Ca₂GaGeN [P2₁/m, no. 11], at a temperature of 300 K by r²SCAN -> lattice component of thermal conductivity (κ_l) 3.6 W/(m K), lattice contribution to thermal conductivity in the isotopically pure limit 3.7 W/(m K), lattice thermal conductivity at a grain size of 100 nm 2.3 W/(m K), phonon thermal diffusivity 2.0 mm²/s, C_V 1.84 MJ/(m³ K), heat-capacity-weighted mean anharmonic linewidth relative to frequency (%) 2.3
La₂NiP [Cmcm, no. 63] by r²SCAN+rVV10 -> mean Bader effective charge Q_B of La 1.44 e, mean Bader effective charge Q_B of Ni -1.09 e, mean Bader effective charge Q_B of P -1.79 e
Si₃Ge (110) [P4̄m2] [diamond structure (100)] with a ScSb (100) [Fm3̄m] overlayer by r²SCAN+rVV10 (remark: this method failed a lab check: work of separation) -> separation work 0.913 J/m^2
AgBiF₄ [P4/mmm, no. 123] by r²SCAN shifted to the HSE06 gap with spin–orbit coupling -> direct absorption edge (α = 1 μm⁻¹) 4.32 eV, calculated absorption threshold measured from the band-gap energy 1.00 eV, direct absorption edge (α = 10 μm⁻¹) 4.88 eV, direct contribution to the absorption coefficient at 589 nm 0.00 per μm, maximum theoretical PV efficiency for a 0.5-micrometer-thick absorber (direct absorption only) 0.2 %
gray As [R-3m], (01-12) surface, ending in As over As by r²SCAN+rVV10 -> surface energy σ 0.39 J/m^2
ussingite (Na₂AlSi₃O₈(OH)) by r²SCAN -> electron effective mass along a direction 9° from [011] 0.50 m0, electron effective mass at 11° from the normal to the bc plane 0.51 m0, electron effective mass along a direction 16° from [011̄] 0.52 m0
ZrSi₂O₆ [C2/c, no. 15], hydrogen interstitial by r²SCAN with HSE06 band edges (remark: further charges may be stable) -> (-/+) charge transition level above the VBM 4.75 eV, (-/+) charge transition level below the CBM 2.04 eV
BaRh₂SnAs [I4mm, no. 107] by r²SCAN (remark: metallic, and in good metals electrons carry most of the heat) -> ratio of bulk to shear moduli (K/G) 1.89, P-wave velocity V_P 3.89 km s⁻¹, transverse elastic wave velocity v_t 2.17 km s⁻¹, average acoustic velocity 2.41 km s⁻¹, Debye temperature (Θ_D) 251 K, κ_ph,min 0.56 W/(m K)
K₈LiTe [P4/nmm, no. 129] by r²SCAN -> density 1.19 g/cm^3, crystal binding energy relative to isolated atoms 1.43 eV atom⁻¹
Cs₃RhO₃ [Cmcm, no. 63] by r²SCAN+rVV10 -> isochoric specific heat capacity (298 K) 0.281 J g⁻¹ K⁻¹
CsCrP2S7 [C2] by r²SCAN shifted to the HSE06 gap -> direct absorption edge (α = 1 μm⁻¹) 3.16 eV, calculated absorption threshold measured from the band-gap energy 0.06 eV, direct absorption edge (α = 10 μm⁻¹) 3.78 eV, direct contribution to the absorption coefficient at 589 nm 0.00 per μm, maximum theoretical PV efficiency for a 0.5-micrometer-thick absorber (direct absorption only) 2.9 %
Sr₃Ta₄O₁₂ [Im3̄, no. 204] by r²SCAN -> ΔH_f -3.23 eV atom⁻¹
NiPtSi2 [P21/m] by r²SCAN -> electrical resistivity at 300 K 21.0 μΩ-cm
Mn₂Co₃RuSn₂ [Fmmm, no. 69] by GGA-PBEsol -> B_0 194 GPa
YPd₂Au₈ [C2/m, no. 12] by GGA-PBEsol -> ΔH_f -0.30 eV atom⁻¹
litidionite (KNaCuSi₄O₁₀) by r²SCAN+U -> hull distance 0.0 meV atom⁻¹, density 2.91 g/cm^3 [expt.: density = 2.85 g/cm³ (litidionite, calculated from X-ray cell)]